{"compound": "YAlIrO6", "space_group": "P-31c, #163", "method": "r2SCAN meta-GGA", "ΘCW [K]": -337}
{"compound": "ScSi2", "space_group": "I41/amd", "method": "r2SCAN meta-GGA", "reflectance at 450 nm [%]": 49, "reflectance at 550 nm [%]": 52, "reflectance at 633 nm [%]": 53, "reflectance at 650 nm [%]": 53}
{"compound": "CuNiSbS3", "space_group": "P212121", "method": "r2SCAN with spin–orbit coupling", "remark": "The undoped crystal's own electrons and holes change the coefficient by 10 μV/K or more up to 10¹⁹ per cm³ at 600 K and up to 10²⁰ at 900 K, and the second set's often at heavier doping and lower temperature too. Those values hang on the gap, and on giving electrons and holes the same relaxation time. r2SCAN usually makes a gap too narrow", "intrinsic Seebeck coefficient along the c axis at 300 K [μV/K]": -231, "intrinsic Seebeck coefficient along the c axis at 600 K [μV/K]": -118}
{"compound": "Sr8CuN2", "space_group": "C2/m", "method": "r2SCAN+rVV10", "E_hull [meV atom⁻¹]": 145, "energy of cohesion [eV atom⁻¹]": 2.92, "density ρ [g/cm^3]": 2.82}
{"compound": "Cu2HgO3", "space_group": "R-3m, #166", "method": "r2SCAN meta-GGA", "lowest zone-center optical phonon frequency (negative if imaginary) [1/cm]": -107.8}
{"compound": "CdZnSn2Sb4", "space_group": "I-4, #82", "method": "TM", "remark": "doubtful: it includes the strain energy of another functional's geometry", "E_f [eV atom⁻¹]": 0.04}
{"compound": "a-Ge5Sb26Te69 (at.%)", "method": "r2SCAN+rVV10", "remark": "a learned potential made the glass", "isochoric specific heat capacity from harmonic phonons at 500 K [J/g·K]": 0.201, "isochoric specific heat capacity from harmonic phonons at 600 K [J/g·K]": 0.201}
{"compound": "CdZn5S5Se", "space_group": "Cm, #8", "method": "optB88-vdW", "calculated largest spacing between adjacent energy levels near the Fermi level [eV]": 1.308, "calculated occupied-unoccupied gap [eV]": 1.308}
{"compound": "Cs3AgF6", "space_group": "I4/mmm, #139", "method": "r2SCAN meta-GGA", "hole effective mass in the ab plane [mₑ]": 23, "c-axis hole mass mh,c [mₑ]": 0.71}
{"compound": "ZrSn3S5Te3", "space_group": "P3m1, #156", "method": "r2SCAN+D3(BJ)", "atomic volume [A^3/atom]": 26.3}
{"compound": "tetragonal InGaAs2(001) [zincblende (100)]/tetragonal Cu2ZnSiTe4(001) heterostructure", "method": "r2SCAN+rVV10 with HSE06 band edges", "Ev(InGaAs2) - Ev(Cu2ZnSiTe4) [eV]": 0.61, "Ec(InGaAs2) - Ec(Cu2ZnSiTe4) [eV]": 0.29}
{"compound": "B2NP", "space_group": "Pmc2_1, #26", "system": "(001) in-plane biaxial strain of +2.4%", "method": "HSE06 hybrid DFT", "calculated lowest direct bandgap [eV]": 1.879}
{"compound": "Zr6In2N", "space_group": "Fm-3m, #225", "method": "HSE06 hybrid DFT", "atomic volume [A^3/atom]": 20.2}
{"compound": "ZrFe3Co3Ga6", "space_group": "P-1, #2", "method": "r2SCAN+DMFT at 600 K with a fixed double counting", "proportion of states on the magnetic ions at the poorer edge of the DMFT band gap, defined as 0 if the gap is absent or set by a broad band [%]": 0.00, "DMFT average long-lived local moment per Fe atom [μ_B]": 1.62}
{"compound": "MgTa5Ru6", "space_group": "Immm", "method": "r2SCAN meta-GGA", "maximum ρλ over the transport axes [×10⁻¹⁶ Ω m²]": 16.9, "transport spin polarisation [%]": 9}
{"compound": "KSbSiS4", "space_group": "P21/c", "method": "r2SCAN+rVV10", "K 3p orbital occupancy per atom": 6.0, "centroid of the occupied K 3p PDOS (E_VBM = 0) [eV]": -13.00, "Sb 5s orbital occupancy per atom": 1.9, "centroid of the occupied Sb 5s PDOS (E_VBM = 0) [eV]": -7.65, "Sb 5p orbital occupancy per atom": 2.3, "Si 3p orbital occupancy per atom": 2.2}
{"compound": "BaBiAsO6", "space_group": "P312, #149", "method": "DFT-LDA", "remark": "doubtful", "reciprocal of the direction-averaged inverse hole effective mass [mₑ]": 4.641}
{"compound": "Ga3AsTe3", "space_group": "R3m", "system": "at 1.5 GPa", "method": "PET-OMAD-S (machine-learned potential)", "atomic volume [A^3/atom]": 25.1}
{"compound": "Cd2HgS3", "space_group": "Cc, #9", "system": "Zn_Hg, 1 out of 6", "method": "r2SCAN meta-GGA", "lattice constant a [Å]": 7.180, "unit cell dimension b [Å]": 12.43, "c lattice constant [Å]": 7.187, "average distance from the impurity site to the 4 nearest atoms [Å]": 2.362, "volumetric strain based on volume per atom [%]": -1.570}
{"compound": "NaZnPbSb", "space_group": "F-43m, #216", "system": "at the lattice parameters of NaHgPbSb", "method": "r2SCAN meta-GGA", "nearest-neighbor distance averaged over all atoms [Å]": 3.333, "average of the 8 shortest interatomic distances from the Zn site [Å]": 3.333}
{"compound": "RuPt2Sn4", "space_group": "R-3m, #166", "method": "r2SCAN meta-GGA", "electronic density of states at the Fermi level N(EF) [per eV per atom]": 0.42}
{"compound": "ScZr2Rh3", "space_group": "P4/mmm, #123", "method": "r2SCAN meta-GGA", "Sc 3d orbital occupancy per atom": 1.7, "scandium 3d band centre (filled states only, Fermi level at zero) [eV]": -2.81, "Zr 4d orbital occupancy per atom": 2.9, "zirconium 4d band centre (filled states only, Fermi level at zero) [eV]": -3.10, "Rh 4d orbital occupancy per atom": 8.4, "rhodium 4d band centre (filled states only, Fermi level at zero) [eV]": -3.21}
{"compound": "cadmium orthotellurate", "space_group": "R-3, #148", "system": "electrons", "method": "HSE06 with spin–orbit coupling", "thermopower S with 1e+18 carriers/cm³ at 600 K [μV/K]": -410, "thermopower S with 1e+19 carriers/cm³ at 600 K [μV/K]": -219, "thermopower S with 1e+20 carriers/cm³ at 600 K [μV/K]": -73}
{"compound": "Ag3ZnAl4", "space_group": "Immm, #71", "method": "r2SCAN meta-GGA", "imaginary part of the interband dielectric function at 3 eV": 15, "imaginary part of the interband dielectric function at 5 eV": 2.6}
{"compound": "SrRhIrGe2", "space_group": "P4/nmm, #129", "method": "r2SCAN meta-GGA", "electronic density of states at the Fermi level N(EF) [per eV per atom]": 0.46}
{"compound": "Ga2Se2S", "space_group": "R3m, #160", "method": "HSE06 hybrid DFT", "calculated direct gap Eg^dir [eV]": 2.07}
{"compound": "FeRh6Ir", "space_group": "Fm-3m, #225", "method": "r2SCAN meta-GGA", "CIE L*": 91, "CIE 1976 a* coordinate": 0.00, "CIELAB yellow-blue coordinate b*": 1, "chroma in the CIE L*a*b* colour space": 1}
{"compound": "Pd3SnSb2", "space_group": "P21/m", "method": "r2SCAN meta-GGA", "mean Bader effective charge QB of Pd [e]": -0.45, "mean Bader effective charge QB of Sn [e]": 0.59, "mean Bader effective charge QB of Sb [e]": 0.38}
{"compound": "Mg14CrBi", "space_group": "Amm2, #38", "method": "r2SCAN meta-GGA", "net magnetization [Bohr magnetons per atom]": 0.00}
{"compound": "TiVCo", "space_group": "Cmcm, #63", "method": "r2SCAN meta-GGA", "unscreened Drude ħω_p [eV]": 3.87, "lowest bare plasma energy over all polarisations [eV]": 2.80, "lowest plasmon energy [eV]": 16.76, "solar absorptance αs (opaque) [%]": 41, "T_vis of a 10 nm film [%]": 17, "width of the hyperbolic region [eV]": 0.00}
{"compound": "FeRh4CuAl2", "space_group": "P4/mmm, #123", "method": "r2SCAN meta-GGA", "maximum ρλ over the transport axes [×10⁻¹⁶ Ω m²]": 14.8, "transport spin polarisation [%]": 45}
{"compound": "MgCoSiO4 olivine", "method": "r2SCAN+U", "C44 [GPa]": 73.3, "C55 [GPa]": 70.0, "C66 [GPa]": 52.3}